Formula & Symmetry & System & Functional & Remark & Result \\
\hline
film of AlP (100) (F-43m) on CuCl (100) (F-43m), lattice match 2 & - & - & DFT-HSE06 & this method missed its lab check & VBM of the film relative to the substrate -0.46 eV; CBM of the film relative to the substrate -0.55 eV \\
Y3Ni2Ag & P4/mmm & - & DFT-r2SCAN & - & plasma frequency 5.00 eV; root-mean-square Fermi velocity 5.34 ×10⁵ m/s; product of electrical resistivity ρ and carrier mean free path λ 11.0 ×10⁻¹⁶ Ω m²; minimum unscreened plasma frequency 4.30 eV; largest principal plasma frequency 5.31 eV; figure of merit ρλ along the optimal transport axis 9.96 ×10⁻¹⁶ Ω m² \\
AgAu7Ga2Sn2 & I4/mmm & - & DFT-r2SCAN & - & ε2^inter(3 eV) 6.0; ε2^inter(5 eV) 4.7 \\
Mo2SiP & P21/c & 2 + 2 superlattice & DFT-r2SCAN & - & theoretical density 7.084 g cm⁻³; mean distance to the closest neighbouring atom 2.479 Å; a-axis length 6.445 Å; lattice parameter b 6.437 Å; cell length c 5.672 Å; interaxial angle β in the conventional cell 90.11 deg \\
BeCo2O4 & Imma & - & DFT-r2SCAN & - & theoretical density 5.57 g cm⁻³; signed distance to the hull of all other phases (positive above) 70 meV atom⁻¹; energy of cohesion 5.25 eV/atom \\
ZnAlCrS4 & Imma & - & DFT-r2SCAN & - & modulus of rigidity 49.7 GPa; Young's modulus E 127 GPa; Poisson's ratio σ 0.28; theoretical density 3.62 g cm⁻³; hydrostatic bulk modulus 95.0 GPa; universal anisotropy index (5G_V/GR + KV/KR − 6) 0.47 \\
Sr5Ga6O14 & P21/c & interstitial O & r2SCAN with HSE06 band edges & - & number of unpaired electrons (q = +1) 1; number of unpaired electrons (q = 0) 0.00; number of unpaired electrons (q = -2) 0.00 \\
SrNiF4 & Cmcm & - & r2SCAN+U & - & mean atoms-in-molecules (AIM) charge on Sr 1.76 e; mean atoms-in-molecules (AIM) charge on Ni 1.48 e; mean atoms-in-molecules (AIM) charge on F -0.81 e \\
Ta2Fe3Rh & P63/mmc & - & DFT-r2SCAN & - & atomic volume 14.0 Å³/atom \\
Li2MgBr4 & Cmmm & missing Li atom (v(Li)) & DFT-HSE06 & further charges may be stable & transition level ε(-/+) measured from the VBM 0.65 eV; transition level ε(-/+) measured down from the CBM 5.15 eV \\
SrAu2SiSe4 & I222 & - & r2SCAN+rVV10 & - & B0 34 GPa \\
Cu2Ru3O8 & C2/m & - & DFT-r2SCAN & - & modulus of rigidity 61.6 GPa; Young's modulus E 163 GPa; Poisson's ratio σ 0.32; theoretical density 6.59 g cm⁻³; hydrostatic bulk modulus 144 GPa; universal anisotropy index (5G_V/GR + KV/KR − 6) 1.3 \\
RuBi2 & C2/m & - & DFT-r2SCAN & - & electronic DOS in a window of about ±0.2 eV centered on the Fermi energy 0.586 states/eV per atom; Voigt–Reuss–Hill shear modulus 14.43 GPa; aggregate Young's modulus Y (VRH) 38.67 GPa; VRH Poisson's ratio 0.340; polycrystalline longitudinal sound velocity 2.322 km/s; S-wave velocity of the polycrystalline material 1.144 km/s \\
Sm2ZrS5 & Pnma & - & DFT-r2SCAN & without LO-TO splitting & top zone-centre optical mode 350 cm⁻¹ \\
AlSiAsSe & P3m1 & T = 600 K & r2SCAN+rVV10 & - & v_median of heat carriers along the axis of smallest κ 1.3 km/s; median heat-carrier lifetime in the least thermally conductive direction 37 ps \\
Ge2PtSe2S4 & Cm & - & r2SCAN-L & - & harmonic mean of the directional hole effective masses 0.585 mₑ \\